Calculated properties

## RuPS (space group P2$_{1}$/c)
r²SCAN+rVV10 results
cell volume: 179.0 Å³
number of atoms in the cell: 12

## InB$_{3}$N$_{3}$P (space group Pmm2)
LDA results
cell volume (Z = 1): 95.08 Å³

## lithium thallium phosphide Li$_{2}$TlP (space group Fm$\bar{3}$m)
r²SCANh results
cell volume (16 atoms): 282.9 Å³
volume per atom: 17.68 Å³

## niobium tungsten carbide NbWC$_{2}$ (space group Imm2)
PET-OMat-S (machine-learned potential) results
cell volume (8 atoms): 88.98 Å³

## sodium diselenide (NaSe) (space group P6$_{3}$/mmc)
LAK results
cell volume (8 atoms): 201.7 Å³

## MgCa$_{3}$Ge$_{2}$O$_{8}$ (space group P2$_{1}$/c)
r²SCAN results
cell volume (56 atoms): 703.9 Å³

## magnesium tantalum nitride Mg$_{2}$TaN$_{3}$ (space group Cmc2$_{1}$)
r²SCAN+rVV10 results
cell volume (24 atoms): 313.9 Å³

## Zr5S4 (space group I4/m)
r²SCAN results
cell volume (18 atoms): 370.2 Å³

## AuGa intermetallic (space group Pnma)
r²SCAN results
cell volume (8 atoms): 141.9 Å³
volume per atom: 17.74 Å³

## monazite-type strontium selenate
r²SCAN results
cell volume: 349.7 Å³
number of formula units Z: 4

## sodium lithium gallium telluride NaLiGa$_{2}$Te$_{4}$ (space group I$\bar{4}$)
r²SCAN+rVV10 results
cell volume: 506.7 Å³
number of formula units Z: 2

## potassium yttrium telluride KYTe$_{2}$ (space group R$\bar{3}$m)
PBEsol results
cell volume (hexagonal axes, Z = 3): 411.1 Å³